Simulation summary

crystal; space group; functional; result
Be₂CdTe₃; I4/mmm; GGA-PBEsol; conventional cell volume (12 atoms) 263.5 Å³
NaIrS₂; R3̄m; HSE06; cell volume V (hexagonal axes, 12 atoms) 212.9 Å³
Zn₂WMo₂O₈; Cmc2₁; r²SCAN; unit-cell volume (52 atoms) 573.0 Å³
CaHf₂N₃; Pnma; r²SCAN; "cell volume V 294.5 Å³; number of formula units Z 4; volume per atom 12.27 Å³"
NaHSe; P4/nmm; SevenNet-l3i5+D3(BJ) (machine-learned potential); "unit-cell volume (Z = 2) 126.6 Å³; volume per atom 21.10 Å³"
GaBNAs; Amm2; r²SCAN+rVV10; "unit cell volume (8 atoms) 130.8 Å³; volume per atom 16.35 Å³"
Sn₄Si₃C; P3m1; r²SCAN; unit cell volume (8 atoms) 195.1 Å³
tetragonal KO2; I4/mmm; BEEF-vdW; "unit cell volume 112.0 Å³; number of formula units Z 2"
L11 PtCu; -; PET-OMAD-S (machine-learned potential); "unit cell volume (hexagonal axes, 6 atoms) 80.27 Å³; volume per atom 13.38 Å³"
CaAl₃; P6₃/mmc; r²SCAN; "volume of the conventional unit cell 487.7 Å³; number of atoms in the cell 24"
BaLa3W8Si8C4; P4/mmm; r²SCAN; "unit cell volume 399.1 Å³; number of formula units Z 1"
ZnSiO₃; Pnma; GGA-PBEsol; "unit-cell volume 166.4 Å³; number of atoms in the cell 20"